Calculated properties

AcMgPtZn2 in Imm2 was studied in DFT (r2SCAN), where its average Bader volume of Ac equals 25.6 Å3, its average Bader volume of Mg equals 7.1 Å3, its average Bader volume of Pt equals 30.7 Å3 and its average Bader volume of Zn equals 22.2 Å3. LiO2Tb(100) in Pnma, #62 (terminated by O over Li, from the bulk band edges) was studied in DFT (r2SCAN) (remark: 4f levels left out), where its CBM depth below vacuum equals 1.06 eV. Within DFT (r2SCAN), CaGeZn in Pnma, #62 is found to have an unscreened plasma frequency of 1.64 eV, an RMS Fermi velocity of 4.28 ×10⁵ m/s, a figure of merit ρ_0λ of 82.7 ×10⁻¹⁶ Ω m², a min. plasma freq. of 1.37 eV, a maximum Drude plasma frequency of 1.81 eV and a ρλ product along the best axis of 71.7 ×10⁻¹⁶ Ω m². N at an interstitial site (N_i) in 4H-silicon carbide in P63mc, #186 was studied in r²SCAN with HSE06 band edges, where its ZPL energy for electron capture by the +1 charge state equals 2.13 eV, its Franck–Condon relaxation energy on electron trapping by the +1 charge state equals 0.44 eV, its mean phonon energy ħω for electron capture at q = +1 equals 114 meV, its Huang–Rhys factor S (lower bound, electron capture, q = +1) equals 3.8, its classical ΔE_b for nonradiative electron capture at charge +1 equals 1.64 eV and its peak emission energy E_em for electron capture at charge +1 (if radiative) equals 1.69 eV. Within DFT (r2SCAN), H4Li4Rh in I4/m, #87 is found to have a temperature coefficient of resistance (TCR) at 300 K of 0.49 % per K, a ρ(77 K) of 1.4 μΩ-cm, a 8 nm wire resistivity at 300 K along the best of three axes of 21 μΩ-cm, a 300 K current-weighted mean free path of conduction electrons of 14 nm, a Drude momentum relaxation time at 300 K of 19 fs and an electronic contribution to the thermal conductivity at 300 K (Wiedemann–Franz law) of 47 W/(m K). Cl5K2Ni in I4mm, #107 was studied in hybrid DFT (HSE06), where its maximum absolute local magnetic moment on Ni (atomic-sphere integration) equals 1.03 Bohr magnetons. Within DFT (r2SCAN), CGaTi3 in P4/mbm, #127 is found to have a ρλ product along the least favorable axis of 19.9 ×10⁻¹⁶ Ω m². A random solid solution of WSe0.222S1.778 in P63/mmc, #194 was studied in hybrid DFT (HSE06), where its band gap from the valence band maximum to the conduction band edge at K equals 1.69 eV. Within DFT (r2SCAN), EuKNaNbO5 in P4/nmm, #129 is found to have a largest sphere-integrated spin magnetisation of 6.03 Bohr magnetons. Within hybrid DFT (HSE06), CaCr2LaO6 in Pmn21, #31 is found to have a calculated bandgap of 1.65 eV. Within r²SCAN+U, CaCoO8P2Sr in P-1, #2 (at 600 K) is found to have a κ_lat of 1.3 W/(m K), an isotopically pure lattice thermal conductivity of 1.3 W/(m K), a lattice thermal conductivity κ_L for 100 nm grains of 1.2 W/(m K), a lattice thermal diffusivity α_L of 0.45 mm²/s, a constant-volume volumetric heat capacity ρc_v of 2.89 MJ/(m³ K) and a heat-capacity-weighted anharmonic linewidth (% of frequency) of 6.3. AsBe2Sb3SiSn in P1, #1 was studied in hybrid DFT (HSE06), where its E_f equals -0.05 eV atom⁻¹. B2Ir3Nd in P6/mmm, #191 was studied in DFT-PBEsol (remark: 4f moments left out), where its net magnetization equals 0.00 μB per atom. O8P2RbTa in C2/m, #12 (+1% uniaxial strain along [001]) was studied in DFT (r2SCAN), where its atomic volume equals 15.9 A^3/atom. A vacant Ba site (VBa) in Ba2CaO6Te in Fm-3m, #225 (in the growth that favours it most) was studied in r²SCAN with HSE06 band edges (remark: further charges may be stable), where its formation energy (charge +2, Fermi level at VBM) equals 4.56 eV, its formation energy (charge -1, Fermi level at VBM) equals 4.42 eV and its formation energy (charge -2, Fermi level at VBM) equals 5.46 eV. As2NaSn2 in R-3m, #166 was studied in r²SCAN+rVV10, where its daylight transmission at 10 nm thickness equals 30 %, its hyperbolic spectral bandwidth Δ(ħω) equals 0.06 eV and its mean interband ε″ (800–2500 nm) equals 7.8. BaIn2Mg3 in C2/m, #12 was studied in DFT (r2SCAN), where its zz component of the Ba electric-field-gradient tensor in its principal axis system equals 2.10 ×10²¹ V/m², its η_Q(Ba) equals 0.86, its unsigned quadrupole coupling constant (QCC) of Ba equals 12.0 MHz and its highest Ba NQR frequency equals 6.69 MHz. Within DFT-PBEsol, BaZn2 in P6/mmm, #191 is found to have an atomic volume of 26.7 A^3/atom. MnPSr in P4/nmm, #129 (at 4.5 GPa) was studied in hybrid DFT (HSE06) (remark: doubtful: the cell isn't fully relaxed), where its atomic volume equals 20.8 A^3/atom. Within r²SCAN+rVV10, CaLa2Te4 in P2/m, #10 is found to have an rms displacement of Ca along the a axis at 298 K of 0.105 angstrom, a root mean square displacement (RMSD) of Ca along the crystallographic b axis at 298 K of 0.113 angstrom, a root mean square atomic displacement (Ca, ∥ c, 298 K) of 0.121 angstrom, an rms displacement of La along the a axis at 298 K of 0.118 angstrom, a root mean square displacement (RMSD) of La along the crystallographic b axis at 298 K of 0.095 angstrom and a root mean square atomic displacement (La, ∥ c, 298 K) of 0.099 angstrom. Free holes in β-copper(I) thiocyanate in P63mc, #186 was studied in r²SCAN with spin–orbit coupling, where its S at carrier concentration 1e+18 cm⁻³ and T = 600 K equals 651 μV K⁻¹, its S at carrier concentration 1e+19 cm⁻³ and T = 600 K equals 454 μV K⁻¹, its S at carrier concentration 1e+20 cm⁻³ and T = 600 K equals 261 μV K⁻¹ and its S at carrier concentration 1e+21 cm⁻³ and T = 600 K equals 97 μV K⁻¹. Co8Hf2NbSc(11-26) in R3m, #160 (no spin) was studied in DFT-PBEsol, where its E_surf equals 2.71 J/m2. Within DFT (r2SCAN), Mn3Si in Pmm2 is found to have a calculated bandgap of 0.00 eV. Measurements on Mn3Si (Fm-3m) find a band gap of 0 eV (metallic, no gap). A neutral vacant Ge site (VGe) in a sheet of CuGeO3 (copper germanate) (30-atom cell, from the pure elements) was studied in MACE-MPA-0 (machine-learned potential) (remark: not the ground state), where its defect formation enthalpy ΔH_f equals 6.57 eV. AlAsBiIn in Pmm2, #25 (on the lattice of AlInSbBi) was studied in hybrid DFT (HSE06), where its lowest ω_opt(Γ) (< 0 if imaginary) equals 56.62 1/cm. Within DFT (r2SCAN), Ac2AgF8Rb in Pmmm, #47 is found to have an E_f of -3.67 eV atom⁻¹. BaSi4Sr in C2221, #20 was studied in DFT (r2SCAN), where its D(E_F) equals 0.047 per eV per atom. Within DFT (r2SCAN), Mg2TaPt9 in P4/mmm is found to have an imaginary dielectric function ε_2 (interband only) at 0.5 eV of 29, an imaginary dielectric function ε_2 (interband only) at 0.75 eV of 32, an imaginary dielectric function ε_2 (interband only) at 1 eV of 37, an imaginary dielectric function ε_2 (interband only) at 1.25 eV of 33, an imaginary dielectric function ε_2 (interband only) at 1.5 eV of 28 and an imaginary dielectric function ε_2 (interband only) at 2 eV of 42. O5Sc2Ti in Cmc21, #36 was studied in DFT (r2SCAN), where its atomic volume equals 12.5 A^3/atom. Within r²SCAN+rVV10, C11H9ClN2 in P-1 is found to have an elastic tensor component C11 of 15.9 GPa, an elastic tensor component C12 of 6.1 GPa, an elastic tensor component C13 of 7.5 GPa, an elastic tensor component C22 of 28.1 GPa, an elastic tensor component C23 of 9.6 GPa and an elastic tensor component C33 of 28.7 GPa. HLuPb in P-6m2, #187 was studied in DFT (r2SCAN), where its real part of the dielectric function at 633 nm equals 13 and its dielectric loss factor ε″ at 633 nm wavelength equals 17. Co2Fe6O20P3V in C2, #5 was studied in r²SCAN+U, where its atomic volume equals 11.4 A^3/atom.